Simulation summary

1. CaPr2Sc2O7 (space group Cmc2_1): r2SCAN+rVV10 (remark: 4f moments left out) total magnetic moment per formula unit 0.00 μB
2. ScCo2Be3 (space group P6/mmm): DFT-PBEsol total magnetic moment per formula unit 0.00 μB
3. TiW2 (space group I4/mmm): DFT (r2SCAN) total magnetic moment per formula unit 0.00 μB
4. TiS2 (space group P6_3/mmc): r2SCAN+rVV10 total magnetic moment per formula unit 0.00 μB